Simulation summary

Crystal	Symmetry	System	Method	Remark	Result
FeSbTe	P21/c	(001) surface, 5.9 Å film	PBEsol+SOC	-	surface energy 0.75 J/m^2
orthorhombic W<sub>2</sub>CoPt	Pmm2, No. 25	-	PBEsol	-	bulk elastic modulus 315 GPa
In2AlPAs2	Pm	+1% uniaxial strain along [001]	PBEsol	-	m<sub>h</sub>* (harmonic average over directions) 0.082 m₀; total energy per atom referenced to zero strain 0.824 meV per atom; uniaxial stress (tension positive) 1.050 GPa
orthorhombic TiRuIrPt	Pmmm, No. 47	-	r²SCAN	-	Ti 3d projected DOS at the Fermi level (states/eV per Ti atom) 0.50; Ru 4d projected DOS at the Fermi level (states/eV per Ru atom) 1.26; Ir 5d projected DOS at the Fermi level (states/eV per Ir atom) 0.59; Pt 5d projected DOS at the Fermi level (states/eV per Pt atom) 0.29
monoclinic Ba<sub>2</sub>SrIn<sub>2</sub>As<sub>4</sub>	C2/m, No. 12	-	r²SCAN+rVV10	-	energy above the convex hull 14 meV per atom; cohesive energy of the solid 3.72 eV per atom; calculated density 5.51 g/cm³
AuSn5As4	I4/mmm	-	r²SCAN	-	CIELAB lightness 89; CIELAB a* (+ red, − green) -1; CIE 1976 b* coordinate -2; C* value in CIELAB color space 2
orthorhombic CrMnP	Pnma, No. 62	-	r²SCAN	-	electric field gradient V<sub>zz</sub> at Cr 2.28 ×10²¹ V/m²; EFG asymmetry (Cr) 0.93; absolute value of the nuclear quadrupole coupling constant of chromium 8.27 MHz; maximum chromium nuclear quadrupole resonance (NQR) frequency 4.69 MHz; electric field gradient V<sub>zz</sub> at Mn -2.73 ×10²¹ V/m²; EFG asymmetry (Mn) 0.26
orthorhombic Ga<sub>4</sub>BiAs<sub>3</sub>	Amm2, No. 38	-	r²SCAN+rVV10	-	computed E<sub>g</sub> (with SOC) 0.00 eV
monoclinic FeBrCl<sub>2</sub>	C2/c, No. 15	(11-1) face	r²SCAN+U+rVV10	-	surface energy 0.16 J/m^2
trigonal Sc<sub>3</sub>HfSn<sub>2</sub>C<sub>2</sub>	P3m1, No. 156	-	r²SCAN	metallic, and in good metals electrons carry most of the heat	electronic heat conductivity λ<sub>e</sub> at 300 K by the Wiedemann–Franz–Lorenz law 30 W/mK; Pugh's ratio B/G 1.44; longitudinal wave speed c<sub>L</sub> 5.67 km s⁻¹; transverse elastic wave velocity v<sub>t</sub> 3.41 km s⁻¹; v<sub>m</sub> 3.77 km s⁻¹; Θ<sub>D</sub> 428 K; lower limit of lattice thermal conductivity 1.0 W/mK
rhombohedral Rb<sub>2</sub>Sn(IO<sub>3</sub>)<sub>6</sub>	R-3, No. 148	-	r²SCAN	-	Pugh's ratio B/G 1.27; longitudinal wave speed c<sub>L</sub> 3.34 km s⁻¹; transverse elastic wave velocity v<sub>t</sub> 2.07 km s⁻¹; v<sub>m</sub> 2.29 km s⁻¹; Θ<sub>D</sub> 268 K; lower limit of lattice thermal conductivity 0.65 W/mK
monoclinic SrIrO<sub>4</sub>	C2/c, No. 15	-	r²SCAN	-	mean atomic volume 15.1 Å³/atom
triclinic C<sub>22</sub>H<sub>36</sub>N<sub>4</sub>O<sub>8</sub>	P-1, No. 2	-	r²SCAN+rVV10	-	mean C Bader volume 8.5 Å^3; mean H Bader volume 5.8 Å^3; mean O Bader volume 15.0 Å^3; mean N Bader volume 11.7 Å^3
monoclinic C<sub>9</sub>H<sub>6</sub>CrO<sub>3</sub> (benzene chromium tricarbonyl)	P2<sub>1</sub>/m, No. 11	-	r²SCAN+rVV10	-	number of 2p electrons per oxygen atom in filled states 4.5; oxygen 2p band centre (filled states only, valence band top at zero) -5.92 eV
hexagonal Sc<sub>4</sub>SnC<sub>2</sub>Sb	P-6m2, No. 187	-	r²SCAN	-	interband imaginary permittivity ε″ at 0.5 eV 7.3; interband imaginary permittivity ε″ at 0.75 eV 36; interband imaginary permittivity ε″ at 1 eV 20; interband imaginary permittivity ε″ at 1.25 eV 22; interband imaginary permittivity ε″ at 1.5 eV 17; interband imaginary permittivity ε″ at 2 eV 16
cubic ZrN(100) with a fluorite CaF<sub>2</sub>(110) overlayer	-	-	r²SCAN+rVV10	carriers leaked into the film; this method missed its lab check	ion-clamped dielectric constant of the film perpendicular to its plane 2.21
RhCoZnAl	F-43m	-	MACE-MPA-0 (machine-learned potential)	-	Hill-averaged shear modulus G<sub>H</sub> 83.62 GPa; E<sub>VRH</sub> 216.6 GPa; elastic constant C<sub>11</sub> 251.2 GPa; elastic constant C<sub>12</sub> 138.9 GPa; elastic constant C<sub>44</sub> 109.2 GPa; Poisson's ratio (Hill) 0.295
ZrSeS/PdSe<sub>2</sub> van der Waals heterostructure	-	-	r²SCAN+rVV10 with HSE06 band edges	-	CBO (ZrSeS − PdSe<sub>2</sub>) -1.080 eV
orthorhombic SrScPt<sub>2</sub>Ga<sub>4</sub>	Amm2, No. 38	-	r²SCAN	-	room-temperature resistivity 44.2 μΩ cm
AlN (aluminum nitride)	-	p-type transport	r²SCAN + SOC	-	(PF/τ)_max (300 K) 7.5 ×10¹⁰ W/(m K² s); (PF/τ)_max (600 K) 26 ×10¹⁰ W/(m K² s); (PF/τ)_max (900 K) 56 ×10¹⁰ W/(m K² s)
hexagonal La<sub>2</sub>Mg<sub>6</sub>Si<sub>3</sub>	P-62m, No. 189	-	r²SCAN	-	CIELAB lightness 81; CIELAB a* (+ red, − green) 2; CIE 1976 b* coordinate 5; C* value in CIELAB color space 5
hexagonal CsRbLa<sub>2</sub>O<sub>4</sub>	P-6m2, No. 187	-1.5% biaxial strain in the (0001) plane	r²SCAN	-	wavenumber of the lowest-lying optical phonon at the Brillouin zone centre (negative if imaginary) 36.29 cm^-1; mean high-frequency relative permittivity 3.711; static refractive index n(0) averaged over directions 1.926; optical birefringence (extraordinary minus ordinary) -0.107
Pd6HfGe4	P-6m2	-	PET-OMat-S (machine-learned potential)	-	mean atomic volume 16.3 Å³/atom
NiPd3Si4	P21/m	-	r²SCAN	-	mean atomic volume 14.1 Å³/atom
crystalline WAlN<sub>2</sub>/HfO<sub>2</sub> interface, with 7 O/nm² at the interface	-	-	r²SCAN with HSE06 band edges	a learned potential made the glass; doubtful	Φ<sub>Bp</sub> 3.215 eV
Ti2Si	I4/mcm	-	r²SCAN	-	(s<sub>11</sub> + s<sub>12</sub>) at T = 0 K 3.13 1/TPa; 0 K compliance matrix element S<sub>13</sub> -0.76 1/TPa; 0 K compliance matrix element S<sub>33</sub> 3.64 1/TPa
Zr4AlGe	I422	(312) surface	r²SCAN	-	surface energy 1.93 J/m^2
tetragonal CuAg<sub>4</sub>Zn<sub>5</sub>	P4/mmm, No. 123	-	r²SCAN	-	CIELAB lightness 85; CIELAB a* (+ red, − green) 5; CIE 1976 b* coordinate 7; C* value in CIELAB color space 8
Ti<sub>2</sub>AlC MAX phase	-	isolated In solute atom	r²SCAN	it replaces Al; with a chemical potential of -0.83 eV for the replaced atom	solution enthalpy referenced to the pure solute element -0.77 eV
orthorhombic Ga<sub>4</sub>AlP<sub>4</sub>Sb	Imm2, No. 44	-3% biaxial strain in the (001) plane	LDA	-	mean atomic volume 20.5 Å³/atom
orthorhombic Ga<sub>2</sub>Te<sub>2</sub>Se	Imm2, No. 44	-	r²SCAN+rVV10 shifted to the HSE06 gap	-	computed optical absorption onset relative to E<sub>g</sub> 0.15 eV; lowest photon energy with direct absorption coefficient α<sub>dir</sub> ≥ 10 μm⁻¹ 2.66 eV; direct absorption coefficient at 589 nm 1.4 per μm; maximum theoretical PV efficiency for a 0.5-micrometer-thick absorber (direct absorption only) 19.3 %
monoclinic Sc<sub>8</sub>NiZn<sub>2</sub>	C2/m, No. 12	-	r²SCAN	-	electric field gradient V<sub>zz</sub> at Ni -3.09 ×10²¹ V/m²; EFG asymmetry (Ni) 0.31; absolute value of the nuclear quadrupole coupling constant of nickel 12.1 MHz; maximum nickel nuclear quadrupole resonance (NQR) frequency 6.15 MHz; electric field gradient V<sub>zz</sub> at Zn -4.42 ×10²¹ V/m²; EFG asymmetry (Zn) 0.40